Calculated properties

[r2SCAN meta-GGA] HoScO2Se [P21/m]: distance to the next valence band = 0.28 eV
[r2SCAN with HSE06 band edges] ordered GaAs0.75P0.25 [No. 215], V_As center, at the chemical potential limit most favorable to the defect: formation energy with Fermi level in mid gap = 2.81 eV
[r2SCAN+rVV10] GeKRbSSe2 [No. 12]: electrons per atom (filled shells, Rb 4p) = 6.0, band centre from the valence band top (filled shells, Rb 4p) = -10.16 eV, electrons per atom (filled shells, K 3p) = 6.0, band centre from the valence band top (filled shells, K 3p) = -13.00 eV, electrons per atom (filled shells, Ge 4s) = 1.2, band centre from the valence band top (filled shells, Ge 4s) = -9.37 eV
[DFT-LDA] ordered Mg0.25Cd0.75O [No. 47]: density of states within about 0.2 eV of the Fermi level = 0.091 states/eV per atom